Simulation summary

## ZrSi2 in Cmmm
DFT (r2SCAN) results
elastic constant C11: 296 GPa
elastic constant C12: 70.3 GPa
elastic constant C13: 81.6 GPa
elastic constant C22: 188 GPa
elastic constant C23: 75.3 GPa
elastic constant C33: 252 GPa